At the DFT (r2SCAN) level, MgPt4P6 (space group C2/c, #15) shows a principal EFG component Vzz at the Mg site of -0.74 ×10²¹ V/m², an electric field gradient asymmetry η at the magnesium nucleus of 0.70, a magnitude of e²qQ/h at the Mg site of 3.56 MHz and a highest Mg NQR frequency of 0.989 MHz.
According to DFT (r2SCAN), Ba2CaB6O12 (space group R-3c, #167) (remark: without LO-TO splitting) has a highest phonon wavenumber at q = 0 (without LO–TO splitting) of 1540 cm-1.
According to r2SCAN+rVV10, Ba2TbInSe5 (space group Cmc2_1, #36) has a principal EFG component Vzz at the In site of 10.0 ×10²¹ V/m², an electric field gradient asymmetry η at the indium nucleus of 0.84, a magnitude of e²qQ/h at the In site of 187 MHz and a highest In NQR frequency of 29.3 MHz.
According to r2SCAN+rVV10, non-crystalline B2O3–SiO2–La2O3 (54.5 mol% B2O3, 37.4 mol% SiO2, 8.1 mol% La2O3) (remark: a learned potential made the glass) has a density ρ of 2.602 g cm⁻³, a Young's modulus E of 40.394 GPa, a cation coordination number (mean) of 3.709, an average bond distance of 1.667 angstrom and an energy of formation of -2.761 eV atom⁻¹.
According to r2SCAN with HSE06 band edges, O_i in benitoite-type KMgP3O9 (in the growth that favours it most) (remark: further charges may be stable) has a defect formation energy ΔHD,q (q = 0, EF = EV) of 3.04 eV, a defect formation energy ΔHD,q (q = -1, EF = EV) of 4.94 eV and a defect formation energy ΔHD,q (q = -2, EF = EV) of 8.71 eV.
At the hybrid DFT (HSE06) level, HgAl2Br8 (space group C2/m, #12) shows a calculated Eg^dir of 3.18 eV, a calculated electronic band gap Eg with SOC included of 3.14 eV and a calculated smallest same-k valence-to-conduction gap with SOC of 3.14 eV.
According to DFT (r2SCAN), ordered Sc3In0.5Ga0.5 (space group P4/mmm, #123) has an enthalpy of formation of -0.36 eV atom⁻¹.
At the LAK level, Zr2PdAuGa2 (space group P-6m2, #187) (1 + 1 superlattice) shows an enthalpy of formation of -0.61 eV atom⁻¹.
According to HSE06 + spin-orbit coupling, p-type transport in C12H24MgO2 (space group P-1, #2) (remark: The holes are so heavy that they may hop rather than move in bands, which the calculation assumes) has a S (600 K, doping 1e+18 cm⁻³) of 698 μV/K, a S (600 K, doping 1e+19 cm⁻³) of 499 μV/K, a S (600 K, doping 1e+20 cm⁻³) of 299 μV/K and a S (600 K, doping 1e+21 cm⁻³) of 75 μV/K.
At the r2SCAN+rVV10 with HSE06 band edges level, F-43m InP(110) on F-43m GaAs(110) shows a valence band discontinuity ΔEv (positive if higher in InP) of -0.38 eV.
According to hybrid DFT (HSE06), Cs2LiSmBr6 (space group Fm-3m, #225) (remark: 4f levels left out) has a calculated band-gap energy of 5.19 eV.
At the DFT (r2SCAN) level, Pd6Au5In (space group Cmmm, #65) shows a dNN(Pd–In) of 2.77 angstrom and a dNN(Pd–Au) of 2.78 angstrom.
According to r2SCAN+rVV10, Sc3SbTe2 (space group Immm, #71) has a D(EF) with spin-orbit interaction of 0.62 per eV per atom.
At the DFT (r2SCAN) level, Cr3Ti4 (space group I4/mmm, #139) shows a near-Fermi-level density of states (DOS, window half-width ≈ 0.2 eV) of 1.478 states/eV per atom.
At the HSE06 + spin-orbit coupling level, p-type transport in Y3Rh9Sn3Si2 (space group P-62m, #189) shows a S (900 K, doping 1e+18 cm⁻³) of -12 μV/K, a S (900 K, doping 1e+19 cm⁻³) of -12 μV/K, a S (900 K, doping 1e+20 cm⁻³) of -10 μV/K and a S (900 K, doping 1e+21 cm⁻³) of 6 μV/K.
At the MACE-MPA-0 (machine-learned potential) level, Sc3AlN (space group P63/mmc) shows a V/N of 17.9 A^3/atom.